First-principles data

1. Sr-Mn-Pt-Ga compound Sr<sub>2</sub>MnPt<sub>4</sub>Ga<sub>3</sub> in P-4m2, tetragonal: r2SCAN magnitude of e²qQ/h at the Mn site 13.4 MHz, highest zero-field quadrupole resonance frequency of the Mn nuclei 4.01 MHz
2. Sr-Mg-Rh-Zn compound SrMgRhZn<sub>2</sub> in P4/mmm, tetragonal: r2SCAN magnitude of e²qQ/h at the Zn site 35.1 MHz, highest zero-field quadrupole resonance frequency of the Zn nuclei 10.5 MHz
3. barium strontium tungsten oxide BaSrW<sub>2</sub>O<sub>8</sub> in I-4m2, tetragonal: r2SCAN magnitude of e²qQ/h at the Sr site 16.0 MHz, highest zero-field quadrupole resonance frequency of the Sr nuclei 2.67 MHz
4. Ca-Pd-Au compound CaPdAu in Imma, orthorhombic: r2SCAN magnitude of e²qQ/h at the Pd site 180 MHz, highest zero-field quadrupole resonance frequency of the Pd nuclei 53.9 MHz